1. potassium ytterbium bromide KYbBr3 (Pm-3m, #221): PBEsol volume of the conventional unit cell 171.0 Å³, number of formula units Z 1, volume per atom 34.20 Å³
2. InLuCl2Br4 (C2, #5): SevenNet-l3i5+D3(BJ) (machine-learned potential) volume of the conventional unit cell 493.1 Å³, number of formula units Z 2, volume per atom 30.82 Å³